Calculations on Hf2CrAl3 [R-3m] with DFT (r2SCAN) yield a mean atomic volume of 17.1 Å^3/atom.
Calculations on the 193Ir Mössbauer spectrum of BaIrZn₂ [Cmcm] with DFT (r2SCAN) yield an Ir Mössbauer isomer shift with respect to iridium metal of 0.89 mm/s.
Calculations on Pd₂AuTe₆ [P3̄1m] with r2SCAN+rVV10 yield a G-modulus of 27.0 GPa, a Young modulus of 71.2 GPa, a Poisson's ratio σ of 0.32, a theoretical density of 8.72 g/cm3, an incompressibility K of 64.2 GPa and a universal anisotropic index of 2.1.
With DFT (LDA), we obtain for C₅FeSe₅ [C2/c] (+1% equibiaxial strain in (100)) a theoretical energy band gap of 1.58 eV.
With DFT (r2SCAN), we obtain for PdSnAs [F4̄3m] an optical dielectric constant (real part, 633 nm) of -3.7 and a dielectric loss factor ε″ at 633 nm wavelength of 27.
Calculations on C11b Cr₂Al [I4/mmm] with DFT (LDA) yield a mean atomic volume of 11.8 Å^3/atom.
Calculations on CuIn₂PSe₂ [I4̄m2] with HSE06 with spin–orbit coupling yield an intrinsic carrier density at 600 K of 7.6e+15 cm^-3 and an intrinsic carrier density at 900 K of 1.9e+17 cm^-3.
With r2SCAN+rVV10, we obtain for Rb3Ag3P2 [R-3m] a Rb-projected mean phonon frequency of 72 cm⁻¹, an Ag-projected mean phonon frequency of 95 cm⁻¹ and a P-projected mean phonon frequency of 235 cm⁻¹.
With DFT (r2SCAN), we obtain for La3Cu3In [Cmcm] a La 5d electron count per atom (filled states) of 2.3, a lanthanum 5d band centre (filled states only, Fermi level at zero) of -1.77 eV, a La 4f electron count per atom (filled states) of 0.1, a lanthanum 4f band centre (filled states only, Fermi level at zero) of -1.43 eV, a Cu 3d electron count per atom (filled states) of 9.7 and a copper 3d band centre (filled states only, Fermi level at zero) of -3.18 eV.
Calculations on a-Co₆₅Nb₂₀Si₁₅ (at.%) with DFT (r2SCAN) (remark: a learned potential made the glass) yield a harmonic specific heat at 500 K of 0.394 kJ/(kg K) and a harmonic specific heat at 600 K of 0.398 kJ/(kg K).
With r2SCAN+rVV10, we obtain for AgInZrTe₃ [P2₁/m] a shortest Ag–Te distance of 2.76 Å, a shortest Zr–Te distance of 2.85 Å and a shortest In–Te distance of 3.31 Å.
Calculations on Tl₄As₂O₇ [P3̄m1] with DFT (r2SCAN) yield an electron effective mass m* of 0.46 m₀.
With DFT (r2SCAN), we obtain for Sc6MnPt5 [Immm] a Mn spin moment magnitude (with SOC) of 4.15 Bohr magnetons.
Calculations on Ca₈Rh₃Au₂ [Cmmm] with DFT (r2SCAN) (remark: metallic, and in good metals electrons carry most of the heat) yield a Pugh's ductility index (B/G) of 2.46, a longitudinal sound velocity of 3.70 km/s, a shear sound velocity of 1.90 km/s, an average speed of sound of 2.13 km/s, a characteristic Debye temperature Θ of 213 K and a minimum lattice thermal conductivity of 0.47 W/m-K.
Calculations on Rbᵢ in Rb₂Mg₅As₄ [Cmcm] (optimal growth conditions for forming the defect) with r2SCAN+rVV10 with HSE06 band edges yield a formation energy E_f of the defect with charge +1 for a Fermi level at the top of the valence band of 1.63 eV and a formation energy E_f of the defect with charge 0 for a Fermi level at the top of the valence band of 3.71 eV.
With r2SCAN+rVV10, we obtain for chalcopyrite In₀.₅Ga₀.₅As (T = 300 K) a lattice thermal conductivity along the a axis of 17 W/m-K, a κ_lat (b axis) of 17 W/m-K and a lattice thermal conductivity κl in the c direction of 15 W/m-K. In the lab, In0.5Ga0.5As (alloy, F-43m) shows a thermal conductivity of 0.05 W/(cm K) (polycrystal, lattice part, minimum of the alloy series).
Calculations on Ba₂AlTe₄ [P2₁/m] with r2SCAN+rVV10 yield a ħω_p of 3.00 eV, a root-mean-square Fermi velocity of 13.4 ×10⁵ m/s, a resistivity–mean free path product (ρλ) of 73.0 ×10⁻¹⁶ Ω m², a minimum plasma energy ħω_p of 0.10 eV, a maximum Drude plasma frequency of 5.20 eV and a resistivity scaling figure of merit ρλ for the best axis of 24.3 ×10⁻¹⁶ Ω m².
Calculations on Cu₂ZnSiS₂Se₂ [Fmm2] (at 4 GPa) with hybrid DFT (HSE06) yield a lowest zone-center optical phonon frequency (negative if imaginary) of 67.77 cm⁻¹.
With r2SCAN+rVV10, we obtain for amorphous Zn71Ga15In14 oxide (remark: a learned potential made the glass) a density (d) of 5.701 g/cm3, a Young modulus of 94.0 GPa, an avg. CN of cations of 4.34, an avg. bond length of 1.995 Å and a ΔEf of -1.65 eV/atom.
With DFT (r2SCAN), we obtain for Na₂BiNpO₆ [P2₁/c] a shortest Np–O distance of 2.01 Å, a shortest Bi–O distance of 2.31 Å and a shortest Na–O distance of 2.36 Å.
Calculations on Na11BiSn4O16 [P2] with r2SCAN+rVV10 yield an enthalpy of formation of -1.85 eV/atom.
Calculations on Nd on Ca's site in BaCa2(CO3)2F2 [Cmcm] (in the growth that favours it most) with r2SCAN with HSE06 band edges yield a formation energy E_f of the defect with charge +1 for a Fermi level at the top of the valence band of -3.03 eV, a formation energy E_f of the defect with charge 0 for a Fermi level at the top of the valence band of 2.35 eV and a formation energy E_f of the defect with charge -1 for a Fermi level at the top of the valence band of 6.36 eV.
With DFT (r2SCAN), we obtain for BaAu₂InGe [P4/nmm] a magnitude of e²qQ/h at the In site of 48.4 MHz, a frequency of the uppermost In NQR line of 8.07 MHz, a Vzz at the Ge nucleus of 1.89 ×10²¹ V/m², a ηQ(Ge) of 0.00, a magnitude of e²qQ/h at the Ge site of 8.96 MHz and a frequency of the uppermost Ge NQR line of 1.49 MHz.
Calculations on LaZn₂ [P6/mmm] with DFT (r2SCAN) yield a local magnetic moment on La of 0.12 Bohr magnetons.
With PET-OMAD-S (machine-learned potential), we obtain for ordered Ta₀.₂₅Nb₀.₇₅Ni₂ [P3m1] (+0.5% equibiaxial strain in (101̄0)) a mean atomic volume of 12.6 Å^3/atom.
Calculations on NiAs-type RhBi with DFT (r2SCAN) yield a mean Bader effective charge QB of Rh of -0.46 e and a mean Bader effective charge QB of Bi of 0.46 e.
With r2SCAN+rVV10, we obtain for melt-quenched amorphous Si₅₁.₂N₄₈.₈ (ρ = 3.1 g/cm³) (remark: a learned potential made the glass) a harmonic specific heat at 500 K of 0.930 kJ/(kg K) and a harmonic specific heat at 600 K of 0.992 kJ/(kg K).
Calculations on V_Sr (q = 0) in Sr₂CaAg₂Al₇ [C2/m] (36 atoms per supercell, pure elements as reference) with hybrid DFT (HSE06) (remark: doubtful: it includes the strain energy of another functional's geometry) yield an energy of formation of 2.08 eV.
Calculations on Sr2Zr3O8 [C2/m] with DFT (r2SCAN) yield a Sr-projected mean phonon frequency of 142 cm⁻¹, a Zr-projected mean phonon frequency of 224 cm⁻¹ and an O-projected mean phonon frequency of 415 cm⁻¹.
Calculations on fluorite-structured CaF₂(110) covered by Ag(001) with r2SCAN+rVV10 with HSE06 band edges yield an Ec − EF at the interface of 4.30 eV.
Calculations on La₂Pd₃InGe₄ [P4̄m2] with DFT (r2SCAN) yield an optical dielectric constant (real part, 633 nm) of 5.0 and a dielectric loss factor ε″ at 633 nm wavelength of 17.
Calculations on Hf₂RuAu₃ [P4mm] with DFT (r2SCAN) yield a bulk modulus K of 182 GPa.